Calculated properties

amorphous Ge8Se72Te20 was studied in r2SCAN+rVV10 (remark: a learned potential made the glass), where its average Ge Born effective charge Z* equals 2.49 e, its average Se Born effective charge Z* equals -0.53 e and its average Te Born effective charge Z* equals 0.92 e.
amorphous Si0.88Zr0.12O2 was studied in r2SCAN+rVV10 (remark: a learned potential made the glass), where its average O Born effective charge Z* equals -1.68 e, its average Si Born effective charge Z* equals 3.25 e and its average Zr Born effective charge Z* equals 4.12 e.
Within r2SCAN+rVV10, amorphous Si50B39Ge11 oxide (remark: a learned potential made the glass; the cells have voids) is found to have an average B Born effective charge Z* of 2.25 e, an average Ge Born effective charge Z* of 3.14 e, an average O Born effective charge Z* of -1.59 e and an average Si Born effective charge Z* of 3.28 e.
Within r2SCAN+rVV10, amorphous Sb34Ge5Se56S5 (remark: a learned potential made the glass) is found to have an average Ge Born effective charge Z* of 2.59 e, an average S Born effective charge Z* of -2.02 e, an average Sb Born effective charge Z* of 3.14 e and an average Se Born effective charge Z* of -1.95 e.
Within r2SCAN+rVV10, amorphous Ga0.17Ge0.28Se0.55 (remark: a learned potential made the glass) is found to have an average Ga Born effective charge Z* of 2.61 e, an average Ge Born effective charge Z* of 2.20 e and an average Se Born effective charge Z* of -1.94 e.
Within r2SCAN+rVV10, amorphous SiZrOxNy (Si:Zr = 88:12, O:N = 17:83) (remark: a learned potential made the glass) is found to have an average N Born effective charge Z* of -2.51 e, an average O Born effective charge Z* of -2.16 e, an average Si Born effective charge Z* of 3.30 e and an average Zr Born effective charge Z* of 4.58 e.
Within r2SCAN+rVV10, amorphous Hf0.48Ti0.22La0.2Ba0.1O1.8 (remark: a learned potential made the glass) is found to have an average Ba Born effective charge Z* of 2.86 e, an average Hf Born effective charge Z* of 4.86 e, an average La Born effective charge Z* of 4.24 e, an average O Born effective charge Z* of -2.45 e and an average Ti Born effective charge Z* of 4.34 e.
amorphous Ge24As20Te56 was studied in r2SCAN+rVV10 (remark: a learned potential made the glass), where its average As Born effective charge Z* equals 0.25 e, its average Ge Born effective charge Z* equals 2.01 e and its average Te Born effective charge Z* equals -0.95 e.
Within r2SCAN+rVV10, amorphous Ti0.71Pb0.2Nb0.09O1.845 (remark: a learned potential made the glass) is found to have an average Nb Born effective charge Z* of 6.19 e, an average O Born effective charge Z* of -2.66 e, an average Pb Born effective charge Z* of 3.43 e and an average Ti Born effective charge Z* of 5.18 e.
Within r2SCAN+rVV10, amorphous Sn0.74Zn0.17Ge0.09O1.83 (remark: a learned potential made the glass) is found to have an average Ge Born effective charge Z* of 3.71 e, an average O Born effective charge Z* of -2.04 e, an average Sn Born effective charge Z* of 4.08 e and an average Zn Born effective charge Z* of 2.25 e.
amorphous Hf0.74Ge0.26O2 was studied in r2SCAN+rVV10 (remark: a learned potential made the glass), where its average Ge Born effective charge Z* equals 3.74 e, its average Hf Born effective charge Z* equals 4.95 e and its average O Born effective charge Z* equals -2.32 e.
Within r2SCAN+rVV10, amorphous Hf0.46Zr0.29Ba0.25O1.75 (remark: a learned potential made the glass) is found to have an average Ba Born effective charge Z* of 2.81 e, an average Hf Born effective charge Z* of 4.72 e, an average O Born effective charge Z* of -2.44 e and an average Zr Born effective charge Z* of 4.75 e.
amorphous Zr0.62Ti0.38O2 was studied in r2SCAN+rVV10 (remark: a learned potential made the glass), where its average O Born effective charge Z* equals -2.61 e, its average Ti Born effective charge Z* equals 4.99 e and its average Zr Born effective charge Z* equals 5.35 e.
Within r2SCAN+rVV10, amorphous In0.8Hf0.2O1.6 (remark: a learned potential made the glass) is found to have an average Hf Born effective charge Z* of 4.86 e, an average In Born effective charge Z* of 3.29 e and an average O Born effective charge Z* of -2.25 e.
Within r2SCAN+rVV10, amorphous La63Al19Hf9Y9 oxynitride with 32% N (remark: a learned potential made the glass) is found to have an average Al Born effective charge Z* of 2.48 e, an average Hf Born effective charge Z* of 3.88 e, an average La Born effective charge Z* of 4.03 e, an average N Born effective charge Z* of -3.09 e, an average O Born effective charge Z* of -2.62 e and an average Y Born effective charge Z* of 3.66 e.
Within r2SCAN+rVV10, amorphous Ta0.38Si0.3Zr0.22Y0.1O2.14 (remark: a learned potential made the glass) is found to have an average O Born effective charge Z* of -2.22 e, an average Si Born effective charge Z* of 3.66 e, an average Ta Born effective charge Z* of 5.54 e, an average Y Born effective charge Z* of 3.96 e and an average Zr Born effective charge Z* of 5.02 e.
Within r2SCAN+rVV10, amorphous Al0.46La0.38Hf0.16O1.58 (remark: a learned potential made the glass) is found to have an average Al Born effective charge Z* of 2.74 e, an average Hf Born effective charge Z* of 4.60 e, an average La Born effective charge Z* of 4.04 e and an average O Born effective charge Z* of -2.23 e.
amorphous Sb40Se38S22 was studied in r2SCAN+rVV10 (remark: a learned potential made the glass), where its average S Born effective charge Z* equals -2.27 e, its average Sb Born effective charge Z* equals 3.27 e and its average Se Born effective charge Z* equals -2.10 e.
Within r2SCAN+rVV10, amorphous Hf80Al20 oxide (remark: a learned potential made the glass) is found to have an average Al Born effective charge Z* of 3.05 e, an average Hf Born effective charge Z* of 4.90 e and an average O Born effective charge Z* of -2.39 e.
Within r2SCAN+rVV10, amorphous Sn0.45In0.32Ga0.23O1.72 (remark: a learned potential made the glass) is found to have an average Ga Born effective charge Z* of 3.02 e, an average In Born effective charge Z* of 3.32 e, an average O Born effective charge Z* of -2.08 e and an average Sn Born effective charge Z* of 4.07 e.
Within r2SCAN+rVV10, amorphous Hf80Y11Mg9 oxide (remark: a learned potential made the glass) is found to have an average Hf Born effective charge Z* of 4.90 e, an average Mg Born effective charge Z* of 2.17 e, an average O Born effective charge Z* of -2.45 e and an average Y Born effective charge Z* of 3.88 e.
amorphous Ti89Si11 oxide was studied in r2SCAN+rVV10 (remark: a learned potential made the glass), where its average O Born effective charge Z* equals -2.52 e, its average Si Born effective charge Z* equals 4.09 e and its average Ti Born effective charge Z* equals 5.16 e.
amorphous Ta54Ti36Hf10 oxide was studied in r2SCAN+rVV10 (remark: a learned potential made the glass), where its average Hf Born effective charge Z* equals 5.41 e, its average O Born effective charge Z* equals -2.56 e, its average Ta Born effective charge Z* equals 6.36 e and its average Ti Born effective charge Z* equals 5.11 e.
Within r2SCAN+rVV10, amorphous Ca0.4Al0.38Si0.22O1.41 (remark: a learned potential made the glass) is found to have an average Al Born effective charge Z* of 2.58 e, an average Ca Born effective charge Z* of 2.34 e, an average O Born effective charge Z* of -1.82 e and an average Si Born effective charge Z* of 2.99 e.